Computed values

Compound & Space group & Theory & Average volume per atom [Å^3/atom] \\
\hline
tetragonal BeNi$_2$H & P-4m2, tetragonal & r²SCAN & 8 \\
cubic CdBa$_3$F$_8$ & Pm-3m, cubic & PET-OMAD-S (machine-learned potential) & 18 \\
monoclinic BaSO$_3$ & P2$_1$/m, monoclinic & GGA-PBE & 17 \\
Ta10Ir3Si3N2 & P-62m & r²SCAN & 15 \\